Simulation summary

r²SCAN gives monoclinic FeO2Br (C2/m, no. 12) a mean distance from the Br site to its 2 nearest neighbours of 2.061 Å.